Task: estimate the GAM result for Rb3SeF (Pm-3m).
Answer: V/N 33.0 Å³/atom

Task: estimate the DFT (r2SCAN) result for MgPd9Ga2 (P4/mmm).
Answer: average imaginary part of the interband relative permittivity (800–2500 nm) 41

Q: What does DFT (r2SCAN) give for Zr2RhSi (Amm2)?
A: The principal component of the electric field gradient at the rhodium site is 9.99 ×10²¹ V/m², the Rh-site field-gradient asymmetry parameter is 0.27, the principal component of the electric field gradient at the silicon site is 0.62 ×10²¹ V/m² and the Si-site field-gradient asymmetry parameter is 0.45.

Q: What does DFT (r2SCAN) give for ZnBeSe2 (I-42d) (at 600 K)?
A: The lattice thermal conductivity is 7.9 W m-1 K-1, the lattice thermal conductivity without isotope scattering is 8.2 W m-1 K-1, the polycrystalline lattice thermal conductivity (100 nm grain size) is 4.4 W m-1 K-1, the lattice thermal diffusivity α_L is 3.9 mm²/s, the constant-volume volumetric heat capacity ρc_v is 2.02 MJ/(m³ K) and the specific-heat-weighted anharmonic phonon linewidth in percent of frequency is 1.5.

Q: What does DFT (r2SCAN) give for Al4SiO8 (C2/m)?
A: The high-frequency edge of the phonon DOS is 994 cm-1, the highest LO phonon frequency at Γ is 994 cm-1, the centroid of the phonon DOS is 515 cm-1, the Debye temperature Θ_D based on the mean phonon frequency ⟨ω⟩ is 988 K, the widest gap in the phonon density of states is 0 cm-1 and the zero-point energy is 95.8 meV atom⁻¹.

Task: estimate the DFT (r2SCAN) result for Sc3Rh4Ga8 (Fm-3m).
Answer: principal component of the electric field gradient at the scandium site 1.14 ×10²¹ V/m², Sc-site field-gradient asymmetry parameter 0.00, absolute value of the nuclear quadrupole coupling constant of scandium 6.04 MHz and Sc NQR frequency ν_NQR (highest line) 1.30 MHz

Task: estimate the r2SCAN+rVV10 with HSE06 band edges result for a vacant Ba site (Va_{Ba}) in Ba2MgAs2 (Cmc21) (site 4a at 0 0.04 0).
Answer: unpaired-electron count n_unp at a net charge of -1 1 and unpaired-electron count n_unp at a net charge of -2 0.00

Task: estimate the r2SCAN+SOC result for Pb2NiF6 (P-3m1).
Answer: magnetization M 0.22 μ_B/atom